Calculated properties

## BaAgGaSn2 (I-4m2, tetragonal)
r2SCAN results
reflectance (450 nm): 57 %
reflectance (550 nm): 57 %
reflectance (633 nm): 56 %
reflectance (650 nm): 55 %

## La6P2SeS3 (C2/m)
r2SCAN+rVV10 results
reflectance (450 nm): 24 %
reflectance (550 nm): 13 %
reflectance (633 nm): 6 %
reflectance (650 nm): 6 %

## BaCuAs2 (Cmcm, orthorhombic)
r2SCAN results
reflectance (450 nm): 36 %
reflectance (550 nm): 37 %
reflectance (633 nm): 43 %
reflectance (650 nm): 44 %

## La3Zn8In3 (Immm, orthorhombic)
r2SCAN results
reflectance (450 nm): 60 %
reflectance (550 nm): 63 %
reflectance (633 nm): 64 %
reflectance (650 nm): 64 %